Computed values

| crystal | symmetry | system | method | remark | surface EA [eV] |
|---|---|---|---|---|---|
| K1 Mg1 P1 | P4/nmm | (103) surface plane, KP termination above Mg, from the bulk band edges | HSE | - | 1.1 |
| scandium oxyiodide (ScOI) | C2/m | (100) surface plane, I termination above I and 2 Sc, from the bulk band edges | r2SCAN+rVV10 | - | 3.7 |
| As4 In2 Sn1 Zn1 | I-42m | (101) surface plane, a half-occupied layer of Zn termination above As, from the bulk band edges | HSE | - | 4.6 |
| B2 S6 Sr3 | C2/c | (10-1) surface plane, S termination above Sr, from the bulk band edges | r²SCAN | - | 2.2 |
| Mg5SeS4 | I4/mmm | (001) surface, ending in MgS over MgS, MgS and MgS, from the bulk band edges | HSE | - | 2.2 |
| strontium aluminate (SrAl2O4) | C2 | (100) surface plane, Sr termination above 2 O, from the bulk band edges | r²SCAN | - | 0.8 |
| Ba1 Ge4 Rh2 S6 | Pbca | (010) surface plane, a half-occupied layer of Ba termination above S, from the bulk band edges | HSE | - | 0.6 |
| LaMoO4F | C2/m | (110) surface, ending in half a plane of O over half a plane of O and Mo, from the bulk band edges | r²SCAN | - | 4.4 |
| PbSnTe2 | P4/mmm | (100) surface, ending in half a plane of PbTe over SnTe, from the bulk band edges | HSE | - | 3.6 |
| Lu1 O9 Ta3 | P2_1/m | (10-1) surface plane, 2 O termination above Lu and O, from the bulk band edges | HSE | - | 2.3 |
| chalcopyrite AgGaSe2 | I-42d | (101) surface, ending in Ag over Se, from the bulk band edges | HSE | - | 4.4 |
| Cu3 Sb4 Tb3 | I-43d | (110) surface plane, a half-occupied layer of TbCu termination above Sb, from the bulk band edges | r²SCAN | 4f levels left out | 3.4 |